Calculated properties

Q: What does r2SCAN give for Ru2CrV (space group Fm-3m)?
A: The unit cell volume is 214.7 Å³ and the number of formula units Z is 4.

Task: estimate the PBE result for ordered KTa0.5Nb0.5O3 (space group R3m).
Answer: unit-cell volume (hexagonal axes) 397.1 Å³ and number of atoms in the cell 30

Q: What does r2SCAN+rVV10 give for In2PtSe4 (space group C2/m)?
A: The unit cell volume is 363.9 Å³ and the number of formula units Z is 2.

Task: estimate the rMS-RPBEl result for Pb2IrRhN2 (space group Pmmm).
Answer: unit cell volume (6 atoms) 113.4 Å³